Calculated properties

| Formula | Symmetry | System | Functional | Result |
|---|---|---|---|---|
| ScAg₄In | F-43m | - | r²SCAN | σ_abs/V for a small spherical nanoparticle in water at λ = 400–700 nm 13 μm²/μm³; σ_abs/V for a small spherical nanoparticle in water at λ = 700–1350 nm 2.1 μm²/μm³ |
| MgZnSe₂ | I-42d | - | HSE | calculated smallest direct gap 3.030 eV |
| Sc₂MnIr₅B₂ | P4/mbm | - | r²SCAN | V/N 13.4 Å³ per atom |
| YAlO₃ | Imma | -3% strain along the [100] axis, no transverse cell relaxation | SCAN+rVV10 | strain-induced change in total energy 13.10 meV atom⁻¹; stress along the uniaxial loading direction (positive for tension) -13.69 GPa |